Simulation summary

CuAlTe2 (No. 122); r2SCAN+rVV10; S_vib(50 K): 22.8 J/(mol K); S_vib(100 K): 58.4 J/(mol K); S_vib(200 K): 112.0 J/(mol K); S_vib(298 K): 148.0 J/(mol K); S_vib(600 K): 215.6 J/(mol K); S_vib(1000 K): 266.0 J/(mol K)
Ni3Si (Pm-3m); PBEsol+DMFT at 600 K with a fixed double counting; magnetic-ion character at the poorer band edge in DMFT, set to 0 if gapless or if a wide band determines the gap: 0.00 %; electronic heat capacity coefficient by DMFT: 7.2 mJ/(mol K²)
V2Mn3CoGa2 (R3m); r²SCAN; E_above_hull: 71 meV atom⁻¹; cohesive energy Ec: 3.92 eV per atom; electronic density of states at the Fermi level N(EF): 0.45 per eV per atom; bare linear specific-heat coefficient γb: 8.56 mJ/(mol K²); ρ_calc: 7.22 g/cm³
RbMg(CO3)F (No. 189); r²SCAN; heat capacity Cv at 50 K: 35.0 J/(mol K); heat capacity Cv at 100 K: 68.6 J/(mol K); heat capacity Cv at 200 K: 104.3 J/(mol K); heat capacity Cv at 298 K: 123.2 J/(mol K); heat capacity Cv at 600 K: 151.2 J/(mol K); heat capacity Cv at 1000 K: 164.5 J/(mol K)
NiMn4O5 (R-3m), element: O; harmonic phonons (r2SCAN+U, with PBEsol+U's Born charges); ω_upper/ω_lower of the lowest-lying phonon gap (r2SCAN+U, 1 if none): 1; E_ZPE (r²SCAN+U): 51.8 meV atom⁻¹; S_vib (298 K, r2SCAN+U): 220 J/(mol K); phonon heat capacity at 298 K in the harmonic approximation (r2SCAN+U): 212 J/(mol K); O-projected average phonon frequency ω_avg (r²SCAN+U): 362 1/cm; r2SCAN+U mean force constant of O: 132 N/m
YAgCuTe3 (No. 11); r2SCAN+rVV10; E_above_hull: 101 meV atom⁻¹; cohesive energy Ec: 3.84 eV per atom; electronic density of states at the Fermi level N(EF): 0.47 per eV per atom; bare linear specific-heat coefficient γb: 6.60 mJ/(mol K²); ρ_calc: 6.79 g/cm³; SOC-corrected formation energy: -0.644 eV per atom
BiSc2RuO8 (No. 65); r²SCAN; S_vib(50 K): 11 J/(mol K); S_vib(100 K): 48 J/(mol K); S_vib(200 K): 139 J/(mol K); S_vib(298 K): 221 J/(mol K); S_vib(600 K): 401 J/(mol K); S_vib(1000 K): 547 J/(mol K)
Fe3Sn2 (No. 166), (0001) biaxial strain, ε = +1.5%; PBEsol+DMFT; linear specific heat coefficient γ: 124.25 mJ/(mol K²)
Ba4Cu11Te8S2 (No. 6); r²SCAN; E_above_hull: 0.0 meV atom⁻¹; cohesive energy Ec: 3.79 eV per atom; electronic density of states at the Fermi level N(EF): 0.21 per eV per atom; bare linear specific-heat coefficient γb: 12.5 mJ/(mol K²); ρ_calc: 6.55 g/cm³; SOC-corrected formation energy: -0.781 eV per atom
Ta6Mo5Pd (No. 71); r²SCAN; E_above_hull: 7 meV atom⁻¹; cohesive energy Ec: 6.89 eV per atom; electronic density of states at the Fermi level N(EF): 0.44 per eV per atom; bare linear specific-heat coefficient γb: 12.5 mJ/(mol K²); ρ_calc: 13.94 g/cm³; SOC-corrected formation energy: -0.227 eV per atom
La3SnO6 (No. 36); r²SCAN; E_above_hull: 118 meV atom⁻¹; cohesive energy Ec: 6.32 eV per atom; electronic density of states at the Fermi level N(EF): 0.08 per eV per atom; bare linear specific-heat coefficient γb: 1.8 mJ/(mol K²); ρ_calc: 6.36 g/cm³; SOC-corrected formation energy: -3.113 eV per atom
HgRu2P (No. 63); PBEsol+DMFT; linear specific heat coefficient γ: 11.596 mJ/(mol K²)